DFT results

At the PBE level, rhombohedral In$_{2}$Mn$_{5}$C$_{3}$ (R$\bar{3}$m) shows a magnetic moment of 0.00 μB/formula unit.